Computed values

* monoclinic KCu3O10As2 (space group C2/m): DFT (r2SCAN) calculated band gap 0.23 eV
* trigonal La2SeS2 (space group P-3m1): r2SCAN+rVV10 (remark: without LO-TO splitting) highest zone-center phonon frequency 264 cm⁻¹
* tetragonal Sc2Sr2BaO6 (space group I4/mmm): DFT (r2SCAN) electron mass (in the ab plane) 0.72 m_e
* monoclinic MoWSi4 (space group C2/m): DFT (r2SCAN) shear modulus 202 GPa, Young's modulus 467 GPa, Poisson ratio 0.16, density 8.11 g/cm³, hydrostatic bulk modulus 226 GPa, universal anisotropy index 0.09
* SiGeS4 (space group P21): rVV10 (remark: doubtful) hole mass (harmonic mean over directions) 1.529 m_e
* yttrium sesquioxide, O-vacancy-assisted migration of O-site Cl, bixbyite, 3+ charge state: hybrid DFT (HSE06) (remark: this method missed its lab check) migration barrier (in all three dimensions) 1.76 eV
* triclinic C6H12Te2 (space group P-1), constrained to the C6H12Se2 lattice: r2SCAN+D3(BJ) mean electron effective mass 1.46 electron masses
* tetragonal Ga4IrRh3Ca2 (space group P-4m2): DFT (r2SCAN) permittivity at 633 nm (ε1) -8.3, permittivity at 633 nm (ε2) 20
* silicon(IV) oxide, migration of the Fe interstitial, α-quartz, 2+ charge state, unpaired electrons: 4: hybrid DFT (HSE06) (remark: this method missed its lab check) migration barrier (along [0 0 1]) 0.09 eV
* rhombohedral PbBrI (space group R-3m), +2% biaxial strain in (0001), no Poisson relaxation: r2SCAN+D3(BJ) lowest optical phonon at the zone centre (negative if imaginary) 13.89 cm⁻¹
* triclinic PbTiCaO5 (space group P-1): DFT-PBEsol formation energy -2.29 eV per atom
* Mo3Co3N (space group Fd-3m): r2SCAN+rVV10 largest atomic moment 1.91 μB, magnetisation 0.82 T, size of the spin polarisation at Fermi level 32 %, lead of parallel spins over the best other order 82 meV per magnetic atom
* tetragonal GaMg2AgS4 (space group I-42m), Li atom occupying a Mg lattice site: r2SCAN with HSE06 band edges (remark: further charges may be stable) transition level above valence band (0/-1) 0.85 eV, transition level below conduction band (0/-1) 2.42 eV
* trigonal AlGaLa2Br2 (space group P3m1): hybrid DFT (HSE06) calculated band gap 0.00 eV
* monoclinic WLu2O6 (space group P2/c): DFT (r2SCAN) gap slope with pressure 2.9 meV/GPa, calculated gap slope with log volume -0.51 eV, calculated least direct gap slope with log volume -0.48 eV, hydrostatic bulk modulus 178 GPa
* monoclinic Ga2SrGe2O8 (space group P2_1/c), Ga vacancy, Wyckoff position 4e at (0.43, 0.08, 0.73): hybrid DFT (HSE06) (remark: further charges may be stable) transition level above valence band (+2/+1) 1.08 eV, transition level below conduction band (+2/+1) 4.06 eV, transition level above valence band (+1/-1) 2.20 eV, transition level below conduction band (+1/-1) 2.94 eV, transition level above valence band (-1/-3) 3.27 eV, transition level below conduction band (-1/-3) 1.88 eV
* vasilite (Pd16S7): DFT (r2SCAN) electron phonon coupling lambda 0.58, three lowest branches share of lambda 13 %, superconducting temperature 1.7 K, superconducting temperature anisotropic 1.8 K, superconducting temperature by McMillan's formula 2.0 K, superconducting temperature by Allen and Dynes formula 2.1 K [experiment: superconducting temperature 1.63 K (cubic, nominal Pd2.2S)]
* Au5Zn3 (space group P4/mmm), +1.5% biaxial strain in the (001) plane: r2SCAN+D4 density of states within about 0.2 eV of the Fermi level 0.225 states/eV per atom, energy relative to the unstrained cell 2.155 meV/atom, mean in-plane stress, positive in tension 1.655 GPa
* tetragonal CoAgCuBr4 (space group I-4): PBEsol+U hole mass (harmonic mean over directions) 0.971 m_e, largest spin moment on one atom 2.579 μB
* orthorhombic Zn2Ag5Sc (space group Amm2): DFT (r2SCAN) states at the Fermi level per eV per atom of its element (Sc 3d) 2.14, states at the Fermi level per eV per atom of its element (Ag 4d) 0.078, states at the Fermi level per eV per atom of its element (Zn 3d) 0.010
* trigonal K2GeSnBi2 (space group P3m1): DFT-PBEsol density 5.350 g/cm³, mean distance to the nearest neighbour 3.103 Å, lattice constant a 4.349 Å, lattice constant c 13.03 Å, mean distance from the Ge site to its 3 nearest neighbours 2.850 Å
* Rb2SrSn2Te4 (space group C2/m): r2SCAN+rVV10 mean Bader basin volume (Rb) 29.5 Å³, mean Bader basin volume (Sr) 20.5 Å³, mean Bader basin volume (Sn) 28.1 Å³, mean Bader basin volume (Te) 51.1 Å³
* monoclinic Ga2IrSc8 (space group C2/m): DFT (r2SCAN) states at the Fermi level per eV per atom of its element (Sc 3d) 0.49, states at the Fermi level per eV per atom of its element (Ir 5d) 0.099, states at the Fermi level per eV per atom of its element (Ga 4s) 0.010, states at the Fermi level per eV per atom of its element (Ga 4p) 0.11
* KRhSe2 (space group R3m), +1.5% biaxial strain in the (0001) plane: hybrid DFT (HSE06) calculated smallest direct gap 1.901 eV, energy relative to the unstrained cell 4.349 meV/atom, mean in-plane stress, positive in tension 2.007 GPa